MnAl2Ge (Cmcm, no. 63) / DFT (r2SCAN) / net magnetic moment 0.00 μB/atom
Co4Pd3Pt2 (C2/m, no. 12), cell parameters taken from Co4Pd3Ni2 / DFT-PBEsol / net magnetic moment 0.97 μB/atom
Cs2MnHfSe4 (Fddd, no. 70) / r2SCAN+rVV10 / net magnetic moment 0.00 μB/atom
AgCuAsO4 (I-4), +4.5% shear strain between [100] and [001] / DFT (r2SCAN) / net magnetic moment 0.14 μB/atom
Sc2Ag3Ge3 (Imma, no. 74) / DFT (r2SCAN) / net magnetic moment 0.00 μB/atom
Y2Sc2CBr4Cl (C2/m, no. 12) / r2SCAN+rVV10 / net magnetic moment 0.04 μB/atom
Sc8RhGa2 (C2/m) / DFT (r2SCAN) / net magnetic moment 0.00 μB/atom
Co2AlS4 (Fd-3m, no. 227) / DFT-PBEsol / net magnetic moment 0.00 μB/atom
CsNp2O7 (P2/m, no. 10) / DFT (r2SCAN) / net magnetic moment 0.00 μB/atom
Ca2SiO4 (C2S) (Cm, no. 8) / DFT (r2SCAN) / net magnetic moment 0.00 μB/atom
Pb2Mn2O5 (Pnma, no. 62) / r2SCAN+U / net magnetic moment 0.00 μB/atom
Nb5MoB12 (P6/mmm, no. 191) / DFT (r2SCAN) / net magnetic moment 0.00 μB/atom
VPd9In2 (P4/mmm) / DFT (r2SCAN) / net magnetic moment 0.00 μB/atom
EuGeTeO6 (P312) / DFT (r2SCAN) / net magnetic moment 0.00 μB/atom
LiTl2VBr6 (P-1, no. 2) / r2SCAN+U+rVV10 / net magnetic moment 0.00 μB/atom
gamma-TiAl (P4/mmm) / DFT-PBEsol / net magnetic moment 0.00 μB/atom